Calculations on Cs3SnPS7 [P-1] with hybrid DFT (HSE06) yield a calculated energy gap of 3.16 eV.
Calculations on the Zn₀.₂₅Cd₀.₇₅Se₀.₃₁₂₅Te₀.₆₈₇₅/CdₓMg₁₋ₓTe (x = 0.75) heterojunction, coherently strained to (001)-oriented CdTe with HSE06+SOC yield an electron barrier from Zn₀.₂₅Cd₀.₇₅Se₀.₃₁₂₅Te₀.₆₈₇₅ into Cd₀.₇₅Mg₀.₂₅Te of 0.422 eV, a hole barrier from Zn₀.₂₅Cd₀.₇₅Se₀.₃₁₂₅Te₀.₆₈₇₅ into Cd₀.₇₅Mg₀.₂₅Te of 0.155 eV, a calculated band gap E_g of Zn₀.₂₅Cd₀.₇₅Se₀.₃₁₂₅Te₀.₆₈₇₅ of 1.07 eV and a calculated band gap E_g of Cd₀.₇₅Mg₀.₂₅Te of 1.64 eV.
With DFT (r2SCAN), we obtain for Ti6AlSn [P21/m] (no spin) a formation energy of -0.31 eV atom⁻¹.
Calculations on rhombohedral NiCN₂ [R3̄m, no. 166] (under biaxial strain of -3% in the (0001) plane) with DFT (r2SCAN) yield a maximum zone-centre phonon frequency ω_max of the modelled cell of 2159 cm-1, a max. atomic spin moment m_s of 1.488 Bohr magnetons, a strain energy of 11.94 meV per atom and a half-trace of the in-plane stress tensor (compression negative) of -6.780 GPa.
With r2SCAN+rVV10, we obtain for AgAu2BiO [P-1] a crystal density of 12.83 g cm⁻³, an energy relative to the most stable decomposition products of 62 meV per atom, an atomisation energy per atom of 3.66 eV atom⁻¹ and an electronic density of states at the Fermi level N(E_F) of 0.20 per eV per atom.
With DFT (r2SCAN), we obtain for the (100) surface of W2CoPt [I4/mmm] (7.5 Å film) a work function Φ of 4.65 eV.
With r2SCAN+rVV10, we obtain for NaTaO₃ (120) with a Ta (110) overlayer (remark: this method failed a lab check: a work of adhesion's change between two substrates) a reversible work per unit area to separate the interface into two free surfaces of 1.97 J/m^2, a W_adh (upper limit 2 × metal surface energy) of 1.97 J/m^2 and a contact angle θ of 108 deg.
With vdW-DF3-opt2, we obtain for monoclinic Ta₃NbO₁₀ [Cm, no. 8] (under biaxial strain of +1.6% in the (001) plane) a calculated energy gap of 1.86 eV.
With AM05, we obtain for cubic KAg₃ZrSe₄ [P4̄3m, no. 215] (remark: without LO-TO splitting) a highest phonon wavenumber at q = 0 (without LO–TO splitting) of 286 cm-1.
With r2SCAN+rVV10, we obtain for monoclinic FrBaNbS₄ [P2₁/m, no. 11] a mean Bader charge on francium atoms of 0.85 e, a mean Bader charge on barium atoms of 1.51 e, a mean Bader charge on niobium atoms of 1.89 e and a mean Bader charge on sulfur atoms of -1.06 e.
Calculations on Mn8Sn [I4/mmm] (+2% uniaxial strain along [001]) with DFT (r2SCAN) yield an atomic volume of 11.6 Å3/atom.
Calculations on σ-Ta₂Al [P4₂/mnm, no. 136] with r2SCAN+D4 yield an a of 9.888 Å and a cell parameter along the c axis of 5.180 Å. In the lab, it shows a = 9.828, c = 5.232 Å (Nb2Al type).
With PBEsol+SOC, we obtain for Ni3Sn4 [R-3m] an ω_p (E ∥ a) of 6.8 eV and a ħω_p,c of 4.4 eV.
With r2SCAN+rVV10, we obtain for BAs (110) with an Ag (001) overlayer (remark: this method failed its lab check) a reversible work per unit area to separate the interface into two free surfaces of 1.39 J/m^2, a W_adh (upper limit 2 × metal surface energy) of 1.39 J/m^2 and a contact angle θ of 86 deg.
Calculations on trigonal Na₂IrCuH₆ [P3̄m1, no. 164] with DFT (r2SCAN) yield an electron occupation of the 5d subshell per iridium atom of 8.2, an iridium 5d band centre (filled states only, valence band top at zero) of -3.25 eV, an electron occupation of the 3d subshell per copper atom of 9.8, a copper 3d band centre (filled states only, valence band top at zero) of -1.39 eV, an electron occupation of the 1s subshell per hydrogen atom of 1.3 and a hydrogen 1s band centre (filled states only, valence band top at zero) of -4.62 eV.
Calculations on orthorhombic NbV₂Sn₆ [C222, no. 21] with SOGGA yield a magnetization M of 0.18 Bohr magnetons per atom.